{"formula": "CO2", "sg": "P6222", "xc": "PBE+D3(BJ)", "volume of the unit cell (Z = 3) [Å³]": 73.74}